At the r²SCAN+rVV10 level, orthorhombic Mg3 N3 O1 P1 [#31] shows a volume of the unit cell (Z = 2) of 176.8 Å³.

According to PET-OMat-S (machine-learned potential), hexagonal K1 Li1 P1 Rb1 [#186] (remark: doubtful: it relaxed to a cell whose proportions differ from the given one's by over 8%) has a volume of the unit cell (Z = 2) of 267.1 Å³.

At the r²SCAN level, YNi [Cmcm] shows a volume of the unit cell of 160.8 Å³ and a number of formula units Z of 4.

According to GGA-PBE, cubic tungsten trioxide [#221] has a volume of the unit cell (Z = 1) of 56.07 Å³ and a volume per atom of 14.02 Å³.

According to r²SCAN, rhombohedral chromium(III) selenide [#148] has a volume of the unit cell (hexagonal axes) of 614.4 Å³ and a number of formula units Z of 6.

According to PET-OMAD-S (machine-learned potential), trigonal In1 N2 Sc1 [#156] has a volume of the unit cell of 59.07 Å³ and a number of formula units Z of 1.

At the PET-OMAD-S (machine-learned potential) level, tetragonal Au1 Sb1 Sr2 [#139] shows a volume of the unit cell (Z = 2) of 233.1 Å³ and a volume per atom of 29.14 Å³.

At the GGA-PBEsol level, AuIn2 [Fm-3m] shows a volume of the unit cell (Z = 4) of 280.0 Å³.

At the r²SCAN level, orthorhombic tantalum pentoxide [#55] shows a volume of the unit cell (14 atoms) of 242.0 Å³ and a volume per atom of 17.29 Å³.

At the r²SCAN+rVV10 level, trigonal As2 Cs1 Cu3 Mn1 [#164] shows a volume of the unit cell (Z = 2) of 276.2 Å³.

According to SCAN, cubic rubidium hexachloroplumbate [#225] has a volume of the unit cell (36 atoms) of 1062 Å³ and a volume per atom of 29.51 Å³.

At the MS0 level, rhombohedral F6 Pd1 Sn1 [#166] shows a volume of the unit cell (hexagonal axes) of 314.3 Å³ and a number of formula units Z of 3.